r²SCAN + spin-orbit coupling gives n-type conduction in rhombohedral TiZr$_{3}$S$_{8}$ [No. 166] (remark: The undoped crystal's own electrons and holes change the coefficient by 10 μV/K or more up to 10¹⁸ per cm³ at 600 K and up to 10¹⁹ at 900 K, and the second set's often at heavier doping and lower temperature too. Those values hang on the gap, and on giving electrons and holes the same relaxation time. r2SCAN usually makes a gap too narrow. HSE06 gives these bands a gap of 1.28 eV) a highest power factor normalised by the relaxation time at 300 K with a Seebeck coefficient of magnitude no less than 100 microvolts per K of 13 ×10¹⁰ W/(m K² s).
r²SCAN + spin-orbit coupling predicts that n-type conduction in monoclinic Ca$_{3}$P$_{3}$N$_{7}$ [No. 13] has a peak thermoelectric power factor per relaxation time at 300 K of 9.7 ×10¹⁰ W/(m K² s), a peak thermoelectric power factor per relaxation time at 600 K of 20 ×10¹⁰ W/(m K² s) and a peak thermoelectric power factor per relaxation time at 900 K of 26 ×10¹⁰ W/(m K² s).
HSE06 + spin-orbit coupling gives electrons in ZrSnF6 [P2/c] a highest power factor normalised by the relaxation time at 300 K with a Seebeck coefficient of magnitude no less than 100 microvolts per K of 10 ×10¹⁰ W/(m K² s).
HSE06 + spin-orbit coupling predicts that holes in orthorhombic ZnCa$_{2}$P$_{2}$ [No. 36] has a peak thermoelectric power factor per relaxation time at 300 K of 7.1 ×10¹⁰ W/(m K² s), a peak thermoelectric power factor per relaxation time at 600 K of 23 ×10¹⁰ W/(m K² s) and a peak thermoelectric power factor per relaxation time at 900 K of 41 ×10¹⁰ W/(m K² s).
HSE06 + spin-orbit coupling predicts that holes in ScB3O6 [C2] has a peak thermoelectric power factor per relaxation time at 300 K of 6.4 ×10¹⁰ W/(m K² s), a peak thermoelectric power factor per relaxation time at 600 K of 13 ×10¹⁰ W/(m K² s) and a peak thermoelectric power factor per relaxation time at 900 K of 16 ×10¹⁰ W/(m K² s).
r²SCAN + spin-orbit coupling predicts that holes in tetragonal Au$_{2}$SrF$_{8}$ [No. 97] (remark: The holes are so heavy that they may hop rather than move in bands, which the calculation assumes) has a peak thermoelectric power factor per relaxation time at 300 K of 19 ×10¹⁰ W/(m K² s), a peak thermoelectric power factor per relaxation time at 600 K of 21 ×10¹⁰ W/(m K² s) and a peak thermoelectric power factor per relaxation time at 900 K of 18 ×10¹⁰ W/(m K² s).
r²SCAN + spin-orbit coupling gives holes in hexagonal CaP [No. 189] (remark: The undoped crystal's own electrons and holes change the coefficient by 10 μV/K or more up to 10¹⁸ per cm³ at 600 K and up to 10¹⁹ at 900 K, and the second set's often at heavier doping and lower temperature too. Those values, of which some even have their sign reversed, hang on the gap, and on giving electrons and holes the same relaxation time. r2SCAN usually makes a gap too narrow. HSE06 gives these bands a gap of 0.97 eV) a peak thermoelectric power factor per relaxation time at 300 K of 5.8 ×10¹⁰ W/(m K² s), a peak thermoelectric power factor per relaxation time at 600 K of 16 ×10¹⁰ W/(m K² s) and a peak thermoelectric power factor per relaxation time at 900 K of 28 ×10¹⁰ W/(m K² s).
HSE06 + spin-orbit coupling predicts that n-type conduction in hexagonal SrP [No. 189] has a highest power factor normalised by the relaxation time at 300 K with a Seebeck coefficient of magnitude no less than 100 microvolts per K of 4.7 ×10¹⁰ W/(m K² s) and a highest power factor normalised by the relaxation time at 600 K with a Seebeck coefficient of magnitude no less than 100 microvolts per K of 27 ×10¹⁰ W/(m K² s).